{"formula": "intermetallic Hf3Sn", "sg": "Pm-3m", "xc": "DFT-PBEsol", "formation energy [eV per atom]": -0.3}
{"formula": "intermetallic CuAuAl", "sg": "C2/m", "xc": "DFT (r2SCAN)", "formation energy [eV per atom]": -0.3}
{"formula": "TiAlB4 (titanium aluminum boride)", "sg": "P6/mmm", "case": "superlattice period 2 + 2", "xc": "DFT (LDA)", "formation energy [eV per atom]": -0.6}
{"formula": "Na6GaAs3", "sg": "P-1", "xc": "DFT (r2SCAN)", "formation energy [eV per atom]": -0.6}
{"formula": "PbPmInBr6", "sg": "P-31c", "xc": "r²SCAN+rVV10", "formation energy [eV per atom]": -1.4}
{"formula": "Pb4Sn2S3Se3", "sg": "C2/m", "xc": "r²SCAN+rVV10", "remark": "doubtful: it includes the strain energy of another functional's geometry", "formation energy [eV per atom]": -0.6}
{"formula": "Ba2PdSe (barium palladium selenide)", "sg": "R-3m", "xc": "PET-OMat-S (machine-learned potential)", "formation energy [eV per atom]": -1.2}
{"formula": "Cd3In2Se6 (cadmium indium selenide)", "sg": "R3", "xc": "r²SCAN+rVV10", "formation energy [eV per atom]": -0.7}
{"formula": "Cs6Au4BrCl", "sg": "I4/mmm", "xc": "MACE-MPA-0 (machine-learned potential)", "formation energy [eV per atom]": -0.9}
{"formula": "K2LiRhCl6 (potassium lithium rhodium chloride)", "sg": "P-3m1", "xc": "r²SCAN+rVV10", "formation energy [eV per atom]": -1.7}
{"formula": "Sn3Zn3Te5Se", "sg": "Cm", "xc": "vdW-DF2", "formation energy [eV per atom]": -0.4}
{"formula": "AgInSe2 (silver indium selenide)", "sg": "Pmn21", "xc": "DFT-PBEsol", "formation energy [eV per atom]": -0.3, "expt.": "AgInSe2 (I-42d): formation enthalpy -241.8 kJ/mol"}